Calculations on tetragonal PbLi$_{2}$GeS$_{4}$ (I-42m) with PET-OMat-S (machine-learned potential) yield a cell volume of 341.8 Å³, a number of atoms in the cell of 16 and a volume per atom of 21.36 Å³.
Calculations on LiScB₂C₂ (Cmc2₁) with r²SCAN yield a cell volume (Z = 4) of 201.4 Å³.
Calculations on tetragonal AuRu$_{2}$Sc$_{3}$ (P4/mmm) with GGA-PBEsol yield a cell volume of 100.6 Å³ and a number of atoms in the cell of 6.
With HSE, we obtain for TaRu5Si4 (P4/mmm) a cell volume of 128.4 Å³ and a number of formula units Z of 1.
With GGA-PBE, we obtain for CsHfS2 (R-3m) a cell volume (hexagonal axes, 12 atoms) of 299.6 Å³.
With MACE-MPA-0+D3(BJ) (machine-learned potential), we obtain for LiMgInO3 (Imm2) a cell volume (12 atoms) of 123.9 Å³.
Calculations on orthorhombic Ga$_{5}$Sb$_{2}$AsSe$_{3}$ (Pmm2) with r²SCAN yield a cell volume of 295.7 Å³, a number of formula units Z of 1 and a volume per atom of 26.88 Å³.
With GGA-PBEsol, we obtain for rock-salt scandium monosulphide (Fm-3m) a cell volume of 136.3 Å³ and a number of formula units Z of 4.
With rVV10, we obtain for trigonal vanadium(IV) sulfide (P-3m1) a cell volume (Z = 1) of 52.51 Å³.
Calculations on trigonal TiSb$_{2}$Rh$_{9}$ (P-3m1) with PET-OMAD-S (machine-learned potential) yield a cell volume of 174.2 Å³ and a number of formula units Z of 1.
With SevenNet-l3i5 (machine-learned potential), we obtain for tetragonal HfCs$_{2}$Cl$_{4}$Br$_{2}$ (I4/mmm) a cell volume (18 atoms) of 654.0 Å³.
Calculations on tetragonal Cd$_{4}$AuRh (P4/mmm) with PET-MAD-S 1.6 (machine-learned potential) yield a cell volume of 133.5 Å³, a number of formula units Z of 1 and a volume per atom of 22.26 Å³.
With r²SCAN+D3(BJ), we obtain for cubic Ta$_{3}$Sb (Pm-3n) a cell volume (8 atoms) of 144.3 Å³.
With GGA-PBEsol, we obtain for cubic TiZrSr$_{2}$O$_{6}$ (Fm-3m) a cell volume of 515.0 Å³, a number of formula units Z of 4 and a volume per atom of 12.87 Å³.
Calculations on Rb2AsOF5 (I4mm) with GGA-PBEsol yield a cell volume of 315.9 Å³ and a number of formula units Z of 2.
With GGA-PBEsol, we obtain for MgZn3Zr4Rh4 (I4mm) a cell volume (24 atoms) of 391.4 Å³.